formula; symmetry; case; functional; result
InSbSe2; R-3m, no. 166; neutral vacancy on the Sb sublattice, μ_Sb at the Sb-rich limit; r²SCAN+rVV10; ΔEf without atomic relaxation 0.35 eV
LiErO2; P21/c; neutral Li vacancy, Li-rich; r²SCAN; ΔEf without atomic relaxation 5.02 eV
L12 Pt3Mn; -; neutral vacancy on the Mn sublattice, μ_Mn at the Mn-rich limit; r²SCAN; "ΔEf without atomic relaxation 2.92 eV; change in total magnetic moment -5.2 μB"
Nb4SrO6; P4/mmm, no. 123; neutral vacancy on the Sr sublattice, μ_Sr at the Sr-rich limit; r²SCAN; "ΔEf without atomic relaxation 4.00 eV; change in total magnetic moment 0.0 μB"
hexagonal Ga2S3; P61, no. 169; neutral vacancy on the S sublattice, 6a position, fractional coordinates 0.01, 0.67, 0.71, sulfur-rich environment; r²SCAN; "ΔEf without atomic relaxation 2.71 eV; change in total magnetic moment 0.0 μB"
Co9YSi2; I41/amd, no. 141; neutral vacancy on the Y sublattice, μ_Y at the Y-rich limit; r²SCAN; "ΔEf without atomic relaxation 5.14 eV; change in total magnetic moment 1.5 μB"
Cu2Ba2O3; C2/m, no. 12; neutral vacancy on the O sublattice, 2a position, fractional coordinates 0, 0, 0, oxygen-rich environment; r²SCAN; "ΔEf without atomic relaxation 5.31 eV; change in total magnetic moment 0.0 μB"
Be2SeS; I-42d; neutral Be vacancy, Be-rich; r²SCAN; "ΔEf without atomic relaxation 4.61 eV; change in total magnetic moment 2 μB"
Al12W; Im-3, no. 204; neutral vacancy on the W sublattice, μ_W at the W-rich limit; r²SCAN; "ΔEf without atomic relaxation 2.19 eV; change in total magnetic moment 0.0 μB"
AuZr2; I4/mmm, no. 139; neutral vacancy on the Zr sublattice, μ_Zr at the Zr-rich limit; r²SCAN; ΔEf without atomic relaxation 3.01 eV
MgSiO3; Pbca; neutral O vacancy, site 8c at 0.17 0.2 0.72, O-rich; r²SCAN; "ΔEf without atomic relaxation 6.83 eV; change in total magnetic moment 0.0 μB"
MoCaB3; P21/m, no. 11; neutral vacancy on the Mo sublattice, μ_Mo at the Mo-rich limit; r²SCAN; "ΔEf without atomic relaxation 4.48 eV; change in total magnetic moment 0.0 μB"